Crystal, Symmetry, Functional, Remark, Result
Cs3Ba2NpSe6, "C2/m, #12", r2SCAN+rVV10, -, magnetization M 0.00 μB/atom
CoAuS2, P63/mmc, r2SCAN with spin–orbit coupling, "The undoped crystal's own electrons and holes change the coefficient by 10 μV/K or more up to 10¹⁹ per cm³ at 600 K and up to 10²⁰ at 900 K, and the second set's often at heavier doping and lower temperature too. Those values, of which some even have their sign reversed, hang on the gap, and on giving electrons and holes the same relaxation time. r2SCAN usually makes a gap too narrow. HSE06 gives these bands a gap of 1.17 eV", intrinsic carrier density at 300 K 8.4e+15 cm⁻³; intrinsic carrier density at 600 K 2.1e+18 cm⁻³; intrinsic carrier density at 900 K 1.8e+19 cm⁻³